| Formula | Space group | Method | Remark | Result |
|---|---|---|---|---|
| MnFe2Pb3 | Cmmm | r2SCAN+rVV10 | another spin order may be lower | net moment per formula unit 8.80 μB |
| Fe9Ga2Ge3Te8 | P3m1 | DFT (r2SCAN) | the magnetic order is undecided | total spin moment 14.86 μB per formula unit |
| PaCBr | Pmmn, no. 59 | r2SCAN+rVV10 | - | total magnetic moment per formula unit 0.00 μB |
| CaMnSSe | Cm, no. 8 | DFT (PBE) | - | magnetic moment per formula unit 0.00 μB |
| KNaCuAs | Pmma, no. 51 | DFT (PBEsol) | - | net magnetic moment 0.00 μB/formula unit |
| langasite-type La3Ga5ZrO14 | - | r2SCAN+rVV10 | - | total spin moment 0.00 μB/formula unit |
| MgIn2S4 (magnesium indium sulfide) | Imma, no. 74 | r2SCAN+rVV10 | - | magnetic moment per formula unit 0.00 μB |
| CoInF6 | P-1, no. 2 | r2SCAN+U | - | magnetic moment 0.00 μB/formula unit |
| K8Zr18N27 | P-3m1 | DFT (r2SCAN) | - | magnetic moment per formula unit 0.00 μB |
| CuP3 | I-42d, no. 122 | hybrid DFT (HSE06) | - | net magnetic moment 0.00 μB per formula unit |
| Cs2Cu2Cl3I3 | Cm, no. 8 | DFT (PBE) | doubtful; another spin order may be lower | total magnetization 0.77 μB per formula unit |
| BaLa5Ga3 | P63/mcm | DFT (r2SCAN) | - | net moment 0.00 μB/formula unit |
| Mo7Co | R-3m | DFT-LDA | not the ground state | net magnetic moment 1.65 μB/formula unit |
| cadmium metagermanate ilmenite | - | hybrid DFT (HSE06) | - | net moment per formula unit 0.00 μB |
| PtCoSi | Pm, no. 6 | DFT (r2SCAN) | another spin order may be lower | total spin moment 0.95 μB/formula unit |
| AlV2O4 | I4_1/amd, no. 141 | r2SCAN+U | - | net magnetic moment 0.00 μB/formula unit |
| Mg6AuSb2 | P6_3/mcm, no. 193 | DFT (r2SCAN) | - | total spin moment 0.00 μB per formula unit |
| Mg6NiCrO8 | P4/mmm, no. 123 | r2SCAN+U | - | net moment per formula unit 0.00 μB |
| Li2PuN2 | P-3m1 | DFT (r2SCAN) | - | magnetic moment per formula unit 4.0 μB |
| NiMnS2 | R-3m | DFT (r2SCAN) | - | net moment per formula unit 3.0 μB |
| InSeCl (indium selenide chloride) | R3m, no. 160 | r2SCAN+rVV10 | - | total magnetic moment 0.00 μB/formula unit |
| Ni3In | P63/mmc | PBEsol+SOC | - | net magnetic moment 0.46 μB per formula unit |
| K2AgSn3S8 | R3m, no. 160 | r2SCAN+rVV10 | - | magnetic moment per formula unit 0.00 μB |
| AgAl2AsTe2 | I-4m2 | r2SCAN+rVV10 | - | total spin moment 0.00 μB/formula unit |
| ZnCoO2 | Pmmm, no. 47 | LDA+U | - | magnetic moment 0.00 μB per formula unit |
| YGeSi | Cmcm, no. 63 | DFT (r2SCAN) | - | total magnetic moment 0.00 μB per formula unit |
| KBrCl4 | P-1 | DFT (r2SCAN) | - | magnetic moment per formula unit 0.00 μB |
| TaS (tantalum monosulfide) | P-6m2, no. 187 | DFT (PBEsol) | - | total spin moment 0.00 μB per formula unit |
| LiYZrTe4 | P3m1 | r2SCAN+D4 | - | total magnetic moment per formula unit 0.00 μB |
| MgTi2Cu3 | P4/mmm, no. 123 | r2SCAN+D3(BJ) | another spin order may be lower | total magnetic moment per formula unit 1.70 μB |
| Pd5CdP | P4/mmm, no. 123 | DFT (r2SCAN) | - | net moment per formula unit 0.00 μB |
| NiVO4 | C2/m, no. 12 | DFT (r2SCAN) | - | total spin moment 1.00 μB per formula unit |